First-principles data

According to r2SCAN, Au₂S in Pn3̄m has an average electron effective mass of 0.26 m_e.
At the r2SCAN level, Sr3CuRuO6 in C2/c (remark: doubtful: it includes the strain energy of another functional's geometry) shows a formation energy of -2.22 eV/atom.
According to r2SCAN, superhydrous phase B (Mg₁₀Si₃O₁₄(OH)₄) in Pnnm has a mean Bader basin volume V_Bader of Mg of 4.5 Å^3, a mean Bader basin volume V_Bader of H of 1.5 Å^3, a mean Bader basin volume V_Bader of Si of 2.8 Å^3 and a mean Bader basin volume V_Bader of O of 13.9 Å^3.
At the r2SCAN+rVV10 level, Cs₂Te in Pnma shows a K/μ of 2.03, a P-wave velocity V_P of 1.85 km/s, a shear sound velocity of 1.01 km/s, an average acoustic velocity of 1.13 km/s, a T_D of 92 K and an amorphous limit of the lattice thermal conductivity of 0.16 W m⁻¹ K⁻¹.
At the r2SCAN level, SrCa2F6 in I4/mmm (at 300 K) shows a κ_ph ∥ a of 6.4 W m⁻¹ K⁻¹, a lattice thermal conductivity along the b axis of 6.4 W m⁻¹ K⁻¹ and a κ_L,c of 4.2 W m⁻¹ K⁻¹.
At the r2SCAN level, Ni₄Sb₃Se₅ in R3 shows a L* of 78, a colour parameter a* of 1, a yellowness (b*) of -1 and a C* of 2.
At the r2SCAN level, Ca₂Ni₄GaSi₃ in P4̄m2 shows a compression modulus of 116 GPa.
At the r2SCAN level, ScMgPd₂ in Fm3̄m shows a d_NN(Mg–Pd) of 2.80 Å and a d_NN(Sc–Pd) of 2.80 Å.
At the the bands' velocities (r2SCAN, with PBEsol's spin-orbit correction) level, Pt₄TeSe₄ in P3̄m1 (spin-orbit: if heavy) shows a Drude plasma energy at the r2SCAN level, with any correction for the spin-orbit interaction of 3.83 eV.
According to r2SCAN+rVV10, a neutral S monovacancy in Cd₂SeS in I4̄2d (sulfur-rich environment) has a defect formation energy without geometry optimisation of 3.73 eV and a change in net magnetic moment of 0.0 Bohr magnetons.
At the vdW-DF-cx level, Al₃As₂Se in P3̄m1 shows an atomic volume of 19.1 Å³ per atom.
According to HSE03, Pb substituting for Sn in Nb6IrSn in Pm-3 (1 in 4) has a density of states within about 0.4 eV of the Fermi energy of 0.861 states/eV per atom.
According to r2SCAN, La₂Ir₃CuAl₄ in P4̄m2 has a calculated band-gap energy of 0.00 eV.
At the r2SCAN+SOC level, In3AlSe6 in R3 (+0.75% biaxial strain in the (0001) plane) shows an atomic volume of 24.6 Å³ per atom.
According to HSE06, Al₄SnO₈ in C2/m has a formation energy of -2.78 eV/atom.
At the PBEsol level, ZnTa3B8 in P6/mmm shows an atomic volume of 9.1 Å³ per atom.
According to r2SCAN with HSE06 band edges, a Mo-on-Zn antisite defect in Zn₃Mo₂O₉ in P2₁/m (2e (0.35, 0.25, 0.2), under optimal growth conditions for forming this defect) has a defect formation energy with E_F halfway between the VBM and CBM of 1.67 eV.
At the r2SCAN level, Ni₂Pt₆Ge in C2/m shows a Fermi-level DOS projected onto Ni 3d orbitals (per eV per Ni atom) of 1.02, a Fermi-level DOS projected onto Pt 5d orbitals (per eV per Pt atom) of 0.62, a Fermi-level DOS projected onto Ge 4s orbitals (per eV per Ge atom) of 0.094 and a Fermi-level DOS projected onto Ge 4p orbitals (per eV per Ge atom) of 0.17.
According to r2SCAN, Zn₃InGaO₆ in R3m (temperature: 300 K) has an intragrain lattice thermal conductivity along a for a grain size of 100 nm of 14 W m⁻¹ K⁻¹, a lattice contribution to the thermal conductivity along b within one grain of size 100 nm of 14 W m⁻¹ K⁻¹ and a lattice thermal conductivity κ_L of an individual 100 nm crystallite along the c axis of 4.7 W m⁻¹ K⁻¹.
At the r2SCAN level, Ta₃Al₂Si₄ in C2 shows a zz component of the Al electric-field-gradient tensor in its principal axis system of -2.12 ×10²¹ V/m², an asymmetry parameter of the electric field gradient at Al of 0.03, a magnitude of e²qQ/h at the Al site of 7.52 MHz and a highest-frequency Al NQR line of 2.26 MHz.
According to r2SCAN, YRh₈P₂ in C2/m has a Fermi-level DOS projected onto Y 4d orbitals (per eV per Y atom) of 0.24, a Fermi-level DOS projected onto Rh 4d orbitals (per eV per Rh atom) of 0.79 and a Fermi-level DOS projected onto P 3p orbitals (per eV per P atom) of 0.13.
According to r2SCAN+rVV10, a neutral Sr monovacancy in SrAs₃ in C2/m (strontium-rich environment) has a defect formation energy without geometry optimisation of 4.06 eV.
When ZnS (6H, P63mc) at ambient pressure is measured, the band gap is 3.84 eV. At the PBEsol level, 6H-ZnS in P6₃mc (external pressure of 1.5 GPa) shows a calculated lowest direct bandgap of 2.187 eV.
At the HSE12s level, Al₄Co₅ in I4/mmm (using the Fe₄Co₅ cell parameters) shows a calculated band-gap energy of 0.00 eV.